First-principles data

CaMn2O4 marokite, calculated at 300 K by r²SCAN+U => frequency ω at which the normalized cumulative κ_L reaches 50% 80 cm-1, frequency ω at which the normalized cumulative κ_L reaches 90% 362 cm-1